Computed values

Calculations on BaIrCu2 (space group R-3m) with DFT-r2SCAN yield a Ba-5d N(EF) per eV per Ba atom of 0.25, an Ir-5d N(EF) per eV per Ir atom of 0.79 and a Cu-3d N(EF) per eV per Cu atom of 0.22.

Calculations on SrCaIrGa (space group R3m) with r²SCAN+rVV10 yield a Sr-4d N(EF) per eV per Sr atom of 0.56, a Ca-3d N(EF) per eV per Ca atom of 0.35, an Ir-5d N(EF) per eV per Ir atom of 0.43, a Ga-4s N(EF) per eV per Ga atom of 0.073 and a Ga-4p N(EF) per eV per Ga atom of 0.56.

With DFT-r2SCAN, we obtain for HfPtAu (space group P4/mmm) a Hf-5d N(EF) per eV per Hf atom of 0.50, a Pt-5d N(EF) per eV per Pt atom of 0.14 and an Au-5d N(EF) per eV per Au atom of 0.047.

With DFT-r2SCAN, we obtain for Ba₂Si (dibarium silicide) (space group P6̄2m) a Ba-5d N(EF) per eV per Ba atom of 0.013 and a Si-3p N(EF) per eV per Si atom of 0.025.

Calculations on Sc6Ni2Rh (space group Immm) with DFT-r2SCAN yield a Sc-3d N(EF) per eV per Sc atom of 0.88, a Ni-3d N(EF) per eV per Ni atom of 0.33 and a Rh-4d N(EF) per eV per Rh atom of 0.17.

With DFT-r2SCAN, we obtain for LaMgPd4Sb2 (space group R-3m) a La-5d N(EF) per eV per La atom of 0.77, a La-4f N(EF) per eV per La atom of 0.074, a Pd-4d N(EF) per eV per Pd atom of 0.22, a Sb-5s N(EF) per eV per Sb atom of 0.029 and a Sb-5p N(EF) per eV per Sb atom of 0.42.

With DFT-r2SCAN, we obtain for Y₃MgRh₈ (space group R3m) an Y-4d N(EF) per eV per Y atom of 0.33 and a Rh-4d N(EF) per eV per Rh atom of 0.64.

With DFT-r2SCAN, we obtain for YRu4B4 (space group I41/acd) an Y-4d N(EF) per eV per Y atom of 0.55, a Ru-4d N(EF) per eV per Ru atom of 1.26 and a B-2p N(EF) per eV per B atom of 0.22.

Calculations on PdAl (space group P2₁3) with DFT-r2SCAN yield a Pd-4d N(EF) per eV per Pd atom of 0.14 and an Al-3p N(EF) per eV per Al atom of 0.27.

With DFT-r2SCAN, we obtain for fcc thorium a Th-6d N(EF) per eV per Th atom of 0.65 and a Th-5f N(EF) per eV per Th atom of 0.36.

Calculations on Ti₄CuGa (space group Cmmm) with DFT-r2SCAN yield a Ti-3d N(EF) per eV per Ti atom of 0.87, a Cu-3d N(EF) per eV per Cu atom of 0.20, a Ga-4s N(EF) per eV per Ga atom of 0.021 and a Ga-4p N(EF) per eV per Ga atom of 0.71.

Calculations on Ba6P2I3Br (space group C2/m) with r²SCAN+rVV10 yield a Ba-5d N(EF) per eV per Ba atom of 0.73, a P-3p N(EF) per eV per P atom of 0.051, an I-5p N(EF) per eV per I atom of 0.032 and a Br-4p N(EF) per eV per Br atom of 0.020.

Calculations on CaPd2Au (space group R-3m) with DFT-r2SCAN yield a Ca-3d N(EF) per eV per Ca atom of 0.13, a Pd-4d N(EF) per eV per Pd atom of 0.39 and an Au-5d N(EF) per eV per Au atom of 0.079.

Calculations on Ru₃AlGe₂ (space group Cmmm) with DFT-r2SCAN yield a Ru-4d N(EF) per eV per Ru atom of 0.34, an Al-3p N(EF) per eV per Al atom of 0.092, a Ge-4s N(EF) per eV per Ge atom of 0.062 and a Ge-4p N(EF) per eV per Ge atom of 0.097.

With DFT-r2SCAN, we obtain for VNi₆Ge (space group P4/mmm) a V-3d N(EF) per eV per V atom of 1.50, a Ni-3d N(EF) per eV per Ni atom of 0.50, a Ge-4s N(EF) per eV per Ge atom of 0.009 and a Ge-4p N(EF) per eV per Ge atom of 0.48.

Calculations on La₃Ga (space group P2₁/m) with DFT-r2SCAN yield a La-5d N(EF) per eV per La atom of 0.89, a La-4f N(EF) per eV per La atom of 0.12, a Ga-4s N(EF) per eV per Ga atom of 0.027 and a Ga-4p N(EF) per eV per Ga atom of 0.37.

Calculations on TaMo2Se6 (space group C2/m) with r²SCAN+rVV10 yield a Ta-5d N(EF) per eV per Ta atom of 0.13, a Mo-4d N(EF) per eV per Mo atom of 0.31 and a Se-4p N(EF) per eV per Se atom of 0.10.

With DFT-r2SCAN, we obtain for ZrCu₄Zn₈ (space group I4/mmm) a Zr-4d N(EF) per eV per Zr atom of 1.28, a Cu-3d N(EF) per eV per Cu atom of 0.098 and a Zn-3d N(EF) per eV per Zn atom of 0.008.

Calculations on Ti₅NbIn₆ (space group Immm) with DFT-r2SCAN yield a Ti-3d N(EF) per eV per Ti atom of 0.93, a Nb-4d N(EF) per eV per Nb atom of 0.54, an In-5s N(EF) per eV per In atom of 0.009 and an In-5p N(EF) per eV per In atom of 0.13.

With r²SCAN+rVV10, we obtain for Ba₂BiTe (space group Cmcm) a Ba-5d N(EF) per eV per Ba atom of 0.061, a Bi-6s N(EF) per eV per Bi atom of 0.010, a Bi-6p N(EF) per eV per Bi atom of 0.23, a Te-5s N(EF) per eV per Te atom of 0.001 and a Te-5p N(EF) per eV per Te atom of 0.007.

With DFT-r2SCAN, we obtain for Eu₂SnO₄ (space group Pbam) a Eu-5d N(EF) per eV per Eu atom of 0.017, a Eu-4f N(EF) per eV per Eu atom of 1.78, a Sn-5s N(EF) per eV per Sn atom of 0.021, a Sn-5p N(EF) per eV per Sn atom of 0.003 and an O-2p N(EF) per eV per O atom of 0.021.

With DFT-r2SCAN, we obtain for In₅Te (space group Cm) an In-5s N(EF) per eV per In atom of 0.085, an In-5p N(EF) per eV per In atom of 0.35, a Te-5s N(EF) per eV per Te atom of 0.034 and a Te-5p N(EF) per eV per Te atom of 0.22.

Calculations on Ba3PdIn3 (space group C2/m) with DFT-r2SCAN yield a Ba-5d N(EF) per eV per Ba atom of 0.62, a Pd-4d N(EF) per eV per Pd atom of 0.24, an In-5s N(EF) per eV per In atom of 0.042 and an In-5p N(EF) per eV per In atom of 0.87.

Calculations on CaPtAuSb₂ (space group P2₁/m) with DFT-r2SCAN yield a Ca-3d N(EF) per eV per Ca atom of 0.13, a Pt-5d N(EF) per eV per Pt atom of 0.21, an Au-5d N(EF) per eV per Au atom of 0.072, a Sb-5s N(EF) per eV per Sb atom of 0.031 and a Sb-5p N(EF) per eV per Sb atom of 0.32.

With DFT-r2SCAN, we obtain for WCoP₂ (space group P6₃/mmc) a W-5d N(EF) per eV per W atom of 0.47, a Co-3d N(EF) per eV per Co atom of 0.85 and a P-3p N(EF) per eV per P atom of 0.23.

Calculations on Au₂ZnGa (space group C2/c) with DFT-r2SCAN yield an Au-5d N(EF) per eV per Au atom of 0.067, a Zn-3d N(EF) per eV per Zn atom of 0.006, a Ga-4s N(EF) per eV per Ga atom of 0.11 and a Ga-4p N(EF) per eV per Ga atom of 0.34.

With DFT-r2SCAN, we obtain for Pd₂PtAu₈ (space group C2/m) a Pd-4d N(EF) per eV per Pd atom of 0.33, a Pt-5d N(EF) per eV per Pt atom of 0.36 and an Au-5d N(EF) per eV per Au atom of 0.082.

Calculations on Ti₃CoZn (space group P2₁/m) with DFT-r2SCAN yield a Ti-3d N(EF) per eV per Ti atom of 0.75, a Co-3d N(EF) per eV per Co atom of 0.32 and a Zn-3d N(EF) per eV per Zn atom of 0.010.

Calculations on G-phase Zr₆Co₇Al₁₆ with DFT-r2SCAN yield a Zr-4d N(EF) per eV per Zr atom of 0.71, a Co-3d N(EF) per eV per Co atom of 0.69 and an Al-3p N(EF) per eV per Al atom of 0.20.

Calculations on Cu₄SnSb (space group F4̄3m) with DFT-r2SCAN yield a Cu-3d N(EF) per eV per Cu atom of 0.079, a Sn-5s N(EF) per eV per Sn atom of 0.11, a Sn-5p N(EF) per eV per Sn atom of 0.38, a Sb-5s N(EF) per eV per Sb atom of 0.065 and a Sb-5p N(EF) per eV per Sb atom of 0.37.

With DFT-r2SCAN, we obtain for Mg₃Pd₂Zn₃ (space group Cmcm) a Pd-4d N(EF) per eV per Pd atom of 0.18 and a Zn-3d N(EF) per eV per Zn atom of 0.006.

Calculations on MnTeO2 (space group R-3m) with r²SCAN+U yield a Mn-3d N(EF) per eV per Mn atom of 0.28, a Te-5s N(EF) per eV per Te atom of 0.047, a Te-5p N(EF) per eV per Te atom of 0.33 and an O-2p N(EF) per eV per O atom of 0.21.